Calculated properties

| compound | space group | functional | result |
|---|---|---|---|
| Y₃Pd₄ | R3̄ | r2SCAN | ρ × λ (worst axis) 27.7 ×10⁻¹⁶ Ω m² |
| Ni₈Ru | I4/mmm | r2SCAN | ρ × λ (worst axis) 8.24 ×10⁻¹⁶ Ω m²; transport spin polarization 48 % |
| Ba₃PtO₆ | C2/m | r2SCAN | ρ × λ (worst axis) 110 ×10⁻¹⁶ Ω m²; transport spin polarization -100 % |
| Ti₄CON₂ | P2/m | r2SCAN | ρ × λ (worst axis) 15.5 ×10⁻¹⁶ Ω m² |